DFT results

ScSi2 [P6/mmm] by HSE06 → cell volume 50.39 Å³, number of formula units Z 1, volume per atom 16.80 Å³
cubic K3CrF6 [Fm-3m] by PET-OMat-S (machine-learned potential) → cell volume 705.2 Å³, number of formula units Z 4, volume per atom 17.63 Å³
CuSiO3·H2O [R-3] by PBE → cell volume (hexagonal axes) 1482 Å³, number of atoms in the cell 144
triclinic Sn3As2Se3S3 [P1] by r²SCAN → cell volume (11 atoms) 299.1 Å³